tetragonal barium manganese niobium oxide (Ba2MnNbO6) [I4/mmm] by DFT-HSE06 => clamped-ion dielectric permittivity ε(∞) 4.94, index of refraction (n) 2.22, birefringence δ 0.150, sub-bandgap reflectance 0.144, electronic polarizability αe 18.2 Å³ per formula unit
monoclinic Cs2SiSe3 [C2/m] by r²SCAN+rVV10 => Bader partial charge averaged over Cs sites 0.80 e, Bader partial charge averaged over Si sites 2.22 e, Bader partial charge averaged over Se sites -1.27 e
rhombohedral ordered Mg0.8Zn0.2Se [R3m], at 300 K by r²SCAN+rVV10 => intragrain lattice thermal conductivity along a for a grain size of 100 nm 8.8 W m-1 K-1, single-grain lattice thermal conductivity κl (b axis, 100 nm grain) 8.8 W m-1 K-1, single-grain lattice thermal conductivity κl (c axis, 100 nm grain) 5.0 W m-1 K-1
orthorhombic ordered InSe0.75S0.25 [Pmn2_1] by r²SCAN+rVV10 (remark: elastically unstable) => density 4.73 g/cm3
tetragonal NbPt6Sn intermetallic [P4/mmm] by DFT-r2SCAN => Nb 4d PDOS at EF (states/eV/Nb atom) 1.65, Pt 5d PDOS at EF (states/eV/Pt atom) 0.38, Sn 5s PDOS at EF (states/eV/Sn atom) 0.032, Sn 5p PDOS at EF (states/eV/Sn atom) 0.63
Cs2NiAuBr6 [I4/mmm] by r²SCAN+U+rVV10 => energy above the ground-state hull 78 meV/atom, density 5.43 g/cm3, DFT+SOC formation energy -1.064 eV atom⁻¹
Pd2Cu3 [P4/mmm] by DFT-r2SCAN => V/N 13 Å3/atom
MgGa4O7 [C2/c] by DFT-r2SCAN => static relative permittivity 13
orthorhombic La4PdPt3P2As2O4 [Fmm2] by PBEsol+DMFT => largest long-lived d-shell local moment in the paramagnetic state 0.029 μ_B, largest unscreened (instantaneous) d-shell local moment 0.757 μ_B, quasiparticle mass enhancement 1.004
hexagonal barium disilicide (BaSi2) [P6/mmm] by DFT-r2SCAN => formation energy per atom -0.4 eV atom⁻¹ [experimental value: BaSi2 (Pnma): formation enthalpy -36.6 kcal/mol, or -0.529 eV/atom (298 K)]
tetragonal TiIr4Zn2Ga intermetallic [P4/mmm] by DFT-r2SCAN => real relative permittivity (n² − k²) at 633 nm 11, imaginary dielectric function ε2(633 nm) 17
monoclinic SbS2 [C2/m], electron transport by r²SCAN with spin–orbit coupling => Seebeck coefficient (1e+18 cm⁻³ doping, 900 K) -642 μV/K, Seebeck coefficient (1e+19 cm⁻³ doping, 900 K) -448 μV/K, Seebeck coefficient (1e+20 cm⁻³ doping, 900 K) -252 μV/K, Seebeck coefficient (1e+21 cm⁻³ doping, 900 K) -93 μV/K
monoclinic strontium titanium molybdenum oxide (Sr2TiMoO6) [P2_1/c] by r²SCAN+U => Bader partial charge averaged over Sr sites 1.63 e, Bader partial charge averaged over Ti sites 2.36 e, Bader partial charge averaged over Mo sites 2.35 e, Bader partial charge averaged over O sites -1.33 e
cubic ordered Mg0.75Hg0.25S [P-43m], at 300 K by DFT-r2SCAN => cutoff frequency for 50% of the phonon heat transport in 100 nm grains 105 cm^-1, cutoff frequency for 90% of the phonon heat transport in 100 nm grains 176 cm^-1
rhombohedral potassium bismuth plutonium selenide (K4BiPu3Se8) [R-3m] by r²SCAN+rVV10 => depth of the other spin channel's band edge below the valence band maximum 1.14 eV, opposite-spin conduction band edge above the CBM 0.67 eV
orthorhombic ordered BaTe0.5Se1.5 [Immm] by r²SCAN+rVV10 => barium electric field gradient (Vzz) -1.84 ×10²¹ V/m², EFG asymmetry parameter η at the Ba site 0.70, size of the Ba NMR quadrupolar coupling CQ 10.5 MHz, highest ν_NQR(Ba) 5.67 MHz, tellurium electric field gradient (Vzz) -83.9 ×10²¹ V/m², EFG asymmetry parameter η at the Te site 0.50
diyttrium carbide (0001) on sodium telluride (111) by r²SCAN+rVV10 with HSE06 band edges (remark: this method failed a lab check: a barrier's change between two metals on one substrate) => n-type barrier height -0.30 eV, p-type barrier height 3.02 eV
La2NiPt3As4 [P-4m2] by DFT-r2SCAN => color coordinate L* 74, CIELAB a* (+ red, − green) 0.00, CIELAB b* 2, colour coordinate C* (CIELAB) 2
tetragonal copper zinc aluminum sulfide (CuZn2AlS4) [I-42m] by DFT-r2SCAN => max. phonon frequency 468 cm^-1, highest long-wavelength LO phonon frequency ωLO 468 cm^-1, average phonon frequency 233 cm^-1, Debye temperature from the mean phonon frequency 447 K, width of the largest phonon bandgap 62 cm^-1, ZPVE 43.4 meV/atom
cubic neodymium palladium arsenide (Nd2Pd21As6) [Fm-3m] by DFT-r2SCAN => B0 151 GPa
tetragonal lead titanate (100) covered by ruthenium dioxide (110) by r²SCAN+rVV10 (remark: this method failed a lab check: work of separation) => ideal work of separation (W_sep) 1.47 J/m2
triclinic ordered Ge0.4375Si0.5625 [P1] by r²SCAN with spin–orbit coupling => SO split-off energy 0.16 eV, valence-band spin-splitting energy 0.00 meV, conduction-band spin splitting 0.00 meV
SrCu3Zr4O12 [Im-3] by r²SCAN+U => total magnetic moment per atom 0.0 μB/atom
triclinic C12H12N2O16Yb2 [P-1] by r²SCAN+rVV10 => number of 4f electrons per ytterbium atom in filled states 13, band center ε_4f − E_VBM of occupied Yb states -1.34 eV, number of 2p electrons per carbon atom in filled states 2.2, band center ε_2p − E_VBM of occupied C states -5.61 eV, number of 2p electrons per oxygen atom in filled states 4.7, band center ε_2p − E_VBM of occupied O states -3.29 eV